DFT results

Within r2SCAN+rVV10, MgZn2Te3 (Imm2) is found to have a magnetic moment of 0.00 μB per formula unit. BaPdCu (P-6m2) was studied in LDA, where its net moment equals 0.00 μB/formula unit. TaV2MoO6 (R3) was studied in WC (remark: other calculations of this phase find no net moment), where its total spin moment per formula unit equals 3.12 μB. Hf2Ni2Be15 (R-3m) was studied in r2SCAN, where its magnetic moment equals 0.00 μB/formula unit. ScC2O3 (P-1) was studied in r2SCAN+rVV10, where its magnetic moment equals 0.00 μB/formula unit. Within MGGAC, RuBiO4 (Cmcm) (remark: other calculations of this phase find no net moment) is found to have a net moment of 1.29 μB per formula unit. hexagonal Sm(OH)3 was studied in HSE06+D3 (remark: 4f moments left out), where its net moment per formula unit equals 0.00 μB. RhCo (P-6m2) was studied in SCAN, where its total spin moment equals 2.69 μB per formula unit. TiScO3 (R3c) was studied in PBEsol, where its net magnetic moment per formula unit equals 0.88 μB. Within r2SCAN, FePtIrTe5 (P3m1) is found to have a magnetic moment of 0.00 μB/formula unit. Sr2AcOsO6 (P21/c) was studied in r2SCAN, where its net magnetic moment equals 0.00 μB per formula unit. Within r2SCAN, PbAuF8 (P-1) is found to have a total spin moment of 0.00 μB/formula unit. BaY2NiO5 (P4/mbm) was studied in r2SCAN, where its net magnetic moment equals 0.00 μB per formula unit. TiFe14Si (Cmmm) was studied in r2SCAN, where its total spin moment equals 33.94 μB/formula unit. HfSbSiSe6 (C2/m) was studied in HSE06+D3, where its total spin moment per formula unit equals 0.00 μB. Within r2SCAN, NaRhSnO4 (Imma) is found to have a magnetic moment of 0.00 μB/formula unit. defect chalcopyrite cobalt thiogallate was studied in r2SCAN, where its total magnetic moment equals 0.00 μB/formula unit. Within r2SCAN, NbMoO5(OH) (P1) is found to have a net magnetic moment per formula unit of 0.00 μB. calcite-type vanadium borate (R-3c) was studied in r2SCAN+U, where its net magnetic moment equals 2.0 μB per formula unit. Within PBEsol, Ca2ZnNiRu (Cm) (remark: another spin order may be lower) is found to have a magnetic moment per formula unit of 0.53 μB. Within r2SCAN, Ca2PN3 (Cmc21) is found to have a magnetic moment of 0.00 μB/formula unit. Within r2SCAN, Li2CeP2 (P-3m1) is found to have a net magnetic moment per formula unit of 0.00 μB. PbMgCd4O2(OH)6F4 (Pm) was studied in r2SCAN+rVV10, where its net magnetic moment per formula unit equals 0.00 μB. TlF (thallium fluoride) (P63/m) was studied in r2SCAN+rVV10, where its net magnetic moment equals 0.00 μB/formula unit. Within r2SCAN, YFe2B2 (I4/mmm) is found to have a magnetic moment per formula unit of 1.92 μB. PaC2 (I4/mmm) was studied in r2SCAN+rVV10, where its total magnetic moment equals 0.00 μB/formula unit. Bi2Hg6Te9 (Cm) was studied in r2SCAN+D4, where its net magnetic moment equals 0.00 μB/formula unit. Bi2Fe2O5(OH)2 (Cc) was studied in r2SCANh, where its net moment equals 0.00 μB per formula unit. Within r2SCAN, SmCu3Fe4O12 (Im-3) (remark: 4f moments left out) is found to have a total magnetic moment of 14.0 μB per formula unit. TiV2O7 (Pna21) was studied in r2SCAN+U, where its magnetic moment equals 0.00 μB/formula unit. Within r2SCAN, VMn2NiAs2 (Pmc21) is found to have a net moment of 0.00 μB/formula unit. double perovskite Sr2CrNbO6 was studied in r2SCAN (remark: not the ground state), where its total magnetic moment per formula unit equals 3.0 μB.